Calculated properties

crystal; symmetry; functional; result
FrPdH2; Cmcm; HISS; "unit cell volume 375.7 Å³; number of formula units Z 4; volume per atom 23.48 Å³"
GaPN2; P21; HSE06; unit cell volume (8 atoms) 106.5 Å³
LiZrPdTl; F-43m; r2SCAN+rVV10; "conventional cell volume 277.0 Å³; number of formula units Z 4"
CaMgGaN; Pmmn; r2SCAN+rVV10; "volume of the unit cell 145.8 Å³; number of atoms in the cell 8"
Ag2CoGeO4; P-3m1; PBE+D3(BJ); cell volume (8 atoms) 102.7 Å³
EuPS3; P21/c; PBE; "cell volume 474.4 Å³; number of atoms in the cell 20"
Rb2PtBr3Cl; Amm2; r2SCAN+rVV10; "cell volume V (14 atoms) 482.4 Å³; volume per atom 34.46 Å³"
HfZr2In3C6; Pm; PBEsol; "unit cell volume 157.1 Å³; number of atoms in the cell 12"
CdHgZn2Se4; Cm; HSE06; "volume of the conventional unit cell 417.2 Å³; number of atoms in the cell 16"
CuBe3AlO5; P63mc; r2SCAN+U; cell volume (Z = 2) 160.2 Å³
silver vanadium oxide (Ag2V4O11); C2/m; PBE; volume of the unit cell (34 atoms) 596.7 Å³
AgHg2GaS2Se2; Cm; PBEsol; unit-cell volume (16 atoms) 394.6 Å³
Y3ZnIn2Al3; P-62m; PBEsol; "unit cell volume 194.7 Å³; number of atoms in the cell 9; volume per atom 21.64 Å³"
β-GaAlO3; -; PBEsol; "cell volume 197.8 Å³; number of formula units Z 4"
Li2SrP4O12; C2; HSE06; "cell volume 543.8 Å³; number of formula units Z 2; volume per atom 14.31 Å³"
BaCa2LaCu; P4/mmm; MACE-MPA-0 (machine-learned potential); cell volume (5 atoms) 193.1 Å³